MnAs2O7 (space group P21)
functional: r2SCAN+U
Mn 3d electron count per atom (filled states): 4.7
VBM-referenced center of mass of the occupied Mn 3d partial DOS: -3.82 eV
As 4s electron count per atom (filled states): 0.5
VBM-referenced center of mass of the occupied As 4s partial DOS: -8.84 eV
As 4p electron count per atom (filled states): 1.2
VBM-referenced center of mass of the occupied As 4p partial DOS: -4.81 eV

tetragonal hafnium silicate (space group I41/amd), silicon-on-hafnium antisite defect
functional: r²SCAN
remark: the host may rearrange around Si_Hf(+2)
charge-state transition level (2+/+) referenced to the VBM: -0.32 eV

orthorhombic Mg2CdS3 (space group Fdd2), sulfur-site nitrogen, Wyckoff position 16b at (0.0, 0.25, 0.37), most favourable chemical potential limit for the defect
functional: r2SCAN with HSE06 band edges
formation energy at the VBM for charge state +3: 1.99 eV
formation energy at the VBM for charge state +2: 2.06 eV
formation energy at the VBM for charge state +1: 2.63 eV
formation energy at the VBM for charge state 0: 3.34 eV
formation energy at the VBM for charge state -1: 4.41 eV

Tb3Ga2 (space group I4/mcm)
functional: r²SCAN
avg. Bader charge (Tb): 1.28 e
avg. Bader charge (Ga): -1.92 e

tetragonal Zr3GeO8 (space group I-42m)
functional: r²SCAN
axial thermal expansivity (1/a)(da/dT) at 300 K: 5.1 ppm/°C
b-axis CTE at 300 K: 5.1 ppm/°C
linear thermal expansion coefficient along the c axis at 300 K: 8.8 ppm/°C

cubic perovskite cesium calcium fluoride, vacancy on the cesium sublattice, defect formation energy minimized over growth conditions
functional: r2SCAN with HSE06 band edges
remark: further charges may be stable
energy of defect formation with the Fermi level at the gap centre: -1.07 eV

rhombohedral ordered Ga0.4Al0.6P (space group R3m), P = 4 GPa
functional: Hartree-Fock
theoretical band gap: 7.6 eV

GaRuF6 (space group R-3)
functional: r²SCAN
remark: without LO-TO splitting
ω_max(Γ): 633 cm⁻¹

tetragonal La2ReO5 (space group I4/m)
functional: r²SCAN
Pugh's ductility index (B/G): 2.37
longitudinal speed of sound: 5.49 km/s
sound velocity v_T (shear mode): 2.85 km/s
Debye velocity: 3.19 km/s
Debye temperature T_D: 384 K
κ_L,min: 1.0 W/m·K

LuMn4Al8 (space group I4/mmm)
functional: r²SCAN
elastic stiffness constant C11: 243 GPa
elastic stiffness constant C12: 29.9 GPa
elastic stiffness constant C13: 33.5 GPa
elastic stiffness constant C33: 204 GPa
elastic stiffness constant C44: 77.7 GPa
elastic stiffness constant C66: 76.4 GPa

rhombohedral Cd3VCl8 (space group R-3m)
functional: r2SCAN+U+rVV10
energy above the convex hull: 5 meV per atom
theoretical density: 3.87 g/cm^3

Pd3B (space group Pnma)
functional: r²SCAN
CIELAB lightness: 81
CIE a*: 2
CIELAB yellow-blue coordinate b*: 5
CIELAB chroma C*: 5

cubic ordered Cr3Ga0.5Al0.5 (space group Pm-3)
functional: r²SCAN
imaginary part of the dielectric constant due to interband transitions at 3 eV: 19
imaginary part of the dielectric constant due to interband transitions at 5 eV: 10

CsScMnBr6 (space group P312), (11-20) surface, 3.4 Å film
functional: r²SCAN
surface energy γ: 0.1 J m⁻²

RbCr4O8 (space group I4/m)
functional: r2SCAN+U
CIELAB lightness: 39
CIE a*: -4
CIELAB yellow-blue coordinate b*: -9
CIELAB chroma C*: 10

TaNb2O7F (space group Cmmm)
functional: r²SCAN
magnitude of the Nb quadrupole coupling constant: 121 MHz
highest zero-field quadrupole resonance frequency of the Nb nuclei: 19.0 MHz
principal EFG component V_zz at the F site: 13.7 ×10²¹ V/m²
EFG asymmetry parameter η at the F site: 0.08